Simulation summary

InAlB2SbP3 (space group No. 25) by r2SCAN+SOC => conventional cell volume 148.6 Å³, number of formula units Z 1, volume per atom 18.57 Å³
NbP (space group No. 187) by r2SCAN+SOC => unit cell volume (2 atoms) 32.03 Å³
VInF3 (space group No. 12) by PET-OMat-S (machine-learned potential) => volume of the conventional unit cell 400.0 Å³, number of formula units Z 4
HgCd4Se5 (space group No. 160) by r2SCAN+rVV10 => volume of the conventional unit cell (hexagonal axes, 30 atoms) 855.3 Å³, volume per atom 28.51 Å³